With r2SCAN+rVV10, we obtain for Cs₃Eu₂I₂Br₅ (space group I4/mmm) an effective mass of electrons of 0.60 mₑ.
Calculations on 22GeO₂-78TeO₂ glass (mol%) with r2SCAN+rVV10 (remark: a learned potential made the glass; this method failed its lab check; its conductivities tend to be low) yield a thermal conductivity (Allen-Feldman, 100 K) of 0.284 W/(m K), a thermal conductivity (Allen-Feldman, 150 K) of 0.363 W/(m K), a thermal conductivity (Allen-Feldman, 200 K) of 0.419 W/(m K), a thermal conductivity (Allen-Feldman, 250 K) of 0.459 W/(m K), a thermal conductivity (Allen-Feldman, 400 K) of 0.527 W/(m K) and a thermal conductivity (Allen-Feldman, 500 K) of 0.548 W/(m K).
Calculations on K2PbZrS4 (space group P2/m) with r2SCAN+rVV10 yield a me*[010] of 0.33 mₑ, an electron effective mass at 2° from [101] of 1.3 mₑ and an electron effective mass at 4° from [101̄] of 12 mₑ.
With DFT (r2SCAN), we obtain for ZrAgIn (space group P6₃/mmc) a lowest Γ-point phonon frequency excluding acoustic modes (imaginary reported as negative) of 50.77 cm-1.
With HSE06+D3, we obtain for monoclinic molybdenum dioxide a computed E_gap of 0.3 eV.
Calculations on Fe₈Ni (space group I4/mmm) with DFT (r2SCAN) yield a shortest Fe–Fe distance of 2.47 Å and a shortest Fe–Ni bond length of 2.47 Å.
Calculations on an interstitial hydrogen atom (Hᵢ) in zinc blende ZnS with DFT (r2SCAN) yield a metastable ε(+/0) − Ev of 2.16 eV and a metastable ε(0/-) − Ev of 1.24 eV.
With SCAN, we obtain for CaFe₄Sb₁₂ (space group Im3̄) (ferromagnetically ordered) a magnetic moment per atom of 0.1 μ_B/atom.
Calculations on CoAl3 (space group P63/mmc) with DFT (r2SCAN) yield a magnetic moment per atom of 0.0 μ_B/atom.
Calculations on a sulfur-on-arsenic substitution (S_As) in FeSi₄As₄ (space group P1) (1a (0.16, 0.02, 0.31)) with r2SCAN with HSE06 band edges yield an ε(+/0) − Ev of 1.71 eV and an Ec − ε(+/0) of 0.03 eV.
Calculations on V₅WSi₂ (space group P4̄m2) with DFT (r2SCAN) yield an elastic shear modulus of 108 GPa and a tensile modulus of 279 GPa.
With DFT (r2SCAN), we obtain for Sr2Pd6BiSb (space group C2/m) an avg. Im ε_inter for λ from 800 to 2500 nm of 22.
With DD-PBE0, we obtain for CsRbH2Te2 (space group Pm) a computed minimum direct band gap of 4.431 eV.
Calculations on La₃Lu₅Pd₄ (space group P4/mmm) (element: La, at: X) with a learned potential, harmonic, on a structure that the potential relaxed and DFT didn't yield a lowest Γ-point optical phonon frequency from a machine-learned potential (negative if imaginary) of 24 cm-1, a MLIP highest zone-center phonon frequency without the non-analytical correction of 139 cm-1, a lowest phonon frequency at cell-doubling wavevectors from a machine-learning potential (negative if imaginary) of 11 cm-1, a MLIP minimum phonon frequency ω_min (negative if imaginary, otherwise 0) of 0 cm-1, a maximum phonon frequency (machine-learning potential) of 139 cm-1 and an average vibrational frequency calculated with a machine-learned force field of 82 cm-1.
Calculations on TiMoSe₂Te₂ (space group P6̄m2) with rev-vdW-DF2 yield a mean atomic volume of 23 Å³/atom.
With DFT (r2SCAN), we obtain for Li2Sr2Nb4O13 (space group I4/mmm) a ΔE_hull of 24 meV atom⁻¹, a cohesion energy of 6.30 eV per atom and a mass density of 4.82 g/cc.
With r2SCAN+rVV10 and r2SCAN, we obtain for CdBeTe₂ (space group Cm) a Frohlich constant for electrons of 0.341, a binding energy of the electron polaron of 9.1 meV, a polaron mass for electrons of 0.18 mₑ, a hole Fröhlich coupling constant of 0.554, a hole polaron binding energy of 15 meV and a polaron mass for holes of 0.37 mₑ.
Calculations on Ca3P3N7 (space group P2/c) with DFT (r2SCAN) yield a splitting of the top two valence bands of 0.00 eV.
With r2SCAN+rVV10, we obtain for K₄Ce₃PuSe₈ (space group R3̄m) a ΔHf of -2.0 eV per atom.
Calculations on ZrNb₆In (space group R3̄m) with r2SCAN+rVV10 yield a mean atomic volume of 19 Å³/atom.
With SevenNet-l3i5 (machine-learned potential), we obtain for Ta₄C₂PS (space group P6̄m2) a mean atomic volume of 14 Å³/atom.
Calculations on a neutral Ca interstitial in CaPt3Al2 (space group P6/mmm) (36-atom cell) with hybrid DFT (HSE06) yield a DOS within ~0.4 eV of EF of 0.239 states/eV per atom.
Calculations on RhCuGa2 (space group Fm-3m) with r2SCAN, from the optical spectrum yield a free-carrier plasma frequency ωp of 7.63 eV.
Calculations on LaCu₄Al₂ (space group I4/mmm) with DFT (r2SCAN) yield a λ_dip (reflectance) of 600 nm and a reflectance at the local minimum of the reflection spectrum of 55 %.
With r2SCAN+U, we obtain for CdNiPt₂O₆ (space group Cmmm) an elastic shear modulus of 77 GPa and a tensile modulus of 206 GPa.
With DFT (r2SCAN), we obtain for indium bismuthide (space group P4/nmm) ((001) biaxial strain, ε = +1.6%) (remark: doubtful: it relaxed to a cell whose proportions differ from the given one's by over 8%) a lowest Γ-point phonon frequency excluding acoustic modes (imaginary reported as negative) of 39.10 cm-1.
With r2SCAN+rVV10, we obtain for the Sc(101̄0)–1L-GaS interface (remark: the sheet didn't stay whole) an energy per unit area to separate the interface into unrelaxed slabs of 8.666 J/m^2, an interlayer distance of 0.718 Å, a contact work function of 3.651 eV and a vacuum level with the sheet relative to that without it of 1.874 eV.
Calculations on Ag₂HgNpO₆ (space group P1̄) with r2SCAN shifted to the HSE06 gap yield a long-wavelength index of refraction of 3.05, an ε∞ of 9.33, a real part of the complex refractive index at 589 nm of 2.90, a long-wavelength birefringence of 1.516, a Δn(589 nm) of 0.740 and a direct absorption edge (α = 1 μm⁻¹) of 0.91 eV.
Calculations on the (213̄0) facet of Al₈P₆Te₃ (space group P3m1) with DFT (r2SCAN) yield a γ_surf of 0.7 J/m^2.
With r2SCAN with HSE06 band edges, we obtain for a fluorine-on-sulfur substitution (F_S) in CuMg₂InS₄ (space group I4̄2m) a PL band width W(300 K) for hole capture by the 0 state of 0.43 eV.
With DFT (r2SCAN), we obtain for HfNi₄Ga₃ (space group P4/mmm) an average atomic basin volume of hafnium from Bader analysis of 12.5 Å^3, an average atomic basin volume of nickel from Bader analysis of 13.0 Å^3 and an average atomic basin volume of gallium from Bader analysis of 12.8 Å^3.
With DFT (r2SCAN), we obtain for Pr₃GdAl₄O₁₂ (space group R32) a m* of holes parallel to the (001) plane of 2.1 mₑ and a m*h,∥c of 1.9 mₑ.